Calculated properties

1. C15H14INO (space group P21): r²SCAN+rVV10 energy above the convex hull 204 meV per atom, energy of cohesion 4.99 eV per atom, mass density 1.86 g/cm³, E_form (SOC) -0.070 eV per atom
2. CaHNaO₄Si (space group No. 4): DFT-r2SCAN maximum longitudinal piezoelectric stress coefficient 0.14 C m⁻², maximum longitudinal piezoelectric coefficient d_33* 1.0 pC/N, largest shear component of the piezoelectric strain tensor 1.7 pC/N, magnitude of d_h 0.8 pC/N, maximum longitudinal piezoelectric voltage coefficient 11.9 mV m/N, highest thickness coupling coefficient k_t² 0.1 %
3. ordered Ge₀.₅Si₀.₅S₂ (space group No. 82), Sb atom occupying a Ge lattice site (Sb_Ge): DD-RSH-CAM (+/0) level relative to the valence band maximum 2.44 eV, donor ionization energy (+/0) 1.90 eV, acceptor ionization energy (0/−) 2.63 eV, (0/−) level's depth below the conduction band minimum 1.70 eV
4. BaPd2Ag10 (space group Fmmm): DFT-r2SCAN Pd quadrupolar coupling constant C_Q (absolute value) 101 MHz, highest Pd NQR frequency 26.7 MHz